r2SCAN+SOC run on tantalum disilicide (TaSi2) (P4/nmm, no. 129), on the lattice of TaGe2 finished: density of states within about 0.2 eV of the Fermi level = 0.398 states/eV per atom
optB88-vdW run on HfCrAg (P4/nmm) finished: density of states within about 0.2 eV of the Fermi level = 0.672 states/eV per atom